Computed values

We ran r2SCAN+rVV10 on beta-MoTe2 and found that its mean on site force constant (Mo) is 249 N/m and its mean on site force constant (Te) is 137 N/m.

We ran r2SCAN+U on Ca2FeAlO5 [Ima2] and found that its mean on site force constant (Ca) is 125 N/m, its mean on site force constant (Fe) is 277 N/m, its mean on site force constant (Al) is 440 N/m and its mean on site force constant (O) is 205 N/m.

We ran r2SCAN+rVV10 on trigonal GaSiTe3 [P-31m, trigonal] and found that its mean on site force constant (Ga) is 56 N/m, its mean on site force constant (Si) is 208 N/m and its mean on site force constant (Te) is 97 N/m.

When monoclinic SrN [C2/m, monoclinic] is calculated with DFT-r2SCAN, the mean on site force constant (Sr) is 103 N/m and the mean on site force constant (N) is 214 N/m.

We ran DFT-r2SCAN on monoclinic Sr2Bi2O2Se3 [C2/m, monoclinic] and found that its mean on site force constant (Sr) is 88 N/m, its mean on site force constant (Bi) is 152 N/m, its mean on site force constant (O) is 146 N/m and its mean on site force constant (Se) is 63 N/m.

When cubic Ag3CrO4F [P-43m, cubic] is calculated with DFT-r2SCAN, the mean on site force constant (Ag) is 41 N/m, the mean on site force constant (Cr) is 892 N/m, the mean on site force constant (O) is 233 N/m and the mean on site force constant (F) is 45 N/m.

When trigonal KCr(SO4)2 [P-3, trigonal] is calculated with r2SCAN+U, the mean on site force constant (K) is 26 N/m, the mean on site force constant (Cr) is 373 N/m, the mean on site force constant (S) is 1227 N/m and the mean on site force constant (O) is 377 N/m.

When monoclinic SiSe2 [P21/c, monoclinic] is calculated with r2SCAN+rVV10, the mean on site force constant (Si) is 254 N/m and the mean on site force constant (Se) is 148 N/m.

When ErNiSi3 [Cmmm] is calculated with DFT-r2SCAN, the mean on site force constant (Er) is 143 N/m, the mean on site force constant (Ni) is 207 N/m and the mean on site force constant (Si) is 169 N/m.

We ran DFT-r2SCAN on monoclinic SrPbCdO2Br2 [Cm, monoclinic] and found that its mean on site force constant (Sr) is 95 N/m, its mean on site force constant (Pb) is 123 N/m, its mean on site force constant (Cd) is 151 N/m, its mean on site force constant (O) is 142 N/m and its mean on site force constant (Br) is 37 N/m.

When MoCl3 [P-31c] is calculated with r2SCAN+U+rVV10, the mean on site force constant (Mo) is 240 N/m and the mean on site force constant (Cl) is 102 N/m.

We ran DFT-r2SCAN on Gd2SCl4 [C2/c] and found that its mean on site force constant (Gd) is 125 N/m, its mean on site force constant (S) is 123 N/m and its mean on site force constant (Cl) is 65 N/m.